Calculated properties

According to HSE06+D3, HfZr3S8 [R-3m] has a cell volume V (hexagonal axes) of 850.1 Å³ and a number of atoms in the cell of 36.

According to r²SCAN, Zn3Mo2O9 [P21/m] has a cell volume V (Z = 2) of 409.6 Å³.

At the GFN1-xTB (tight binding) level, SiSn [P63mc] shows a cell volume V of 440.1 Å³ and a number of atoms in the cell of 16.

According to r²SCAN, NaCaIr2O6 [Pmmn] has a cell volume V (Z = 2) of 225.2 Å³.

At the GGA-PBEsol level, Ag8SnSe6 [Pmn21] shows a cell volume V (Z = 2) of 664.2 Å³.

At the PET-OMat-S (machine-learned potential) level, HfTaNb [P3m1] shows a cell volume V of 58.47 Å³, a number of formula units Z of 1 and a volume per atom of 19.49 Å³.

According to PET-OMAD-S (machine-learned potential), V4Mo3Ru2 [P-3m1] has a cell volume V of 123.6 Å³ and a number of formula units Z of 1.

At the r²SCAN level, Na2InGa [F-43m] shows a cell volume V (16 atoms) of 354.6 Å³ and a volume per atom of 22.16 Å³.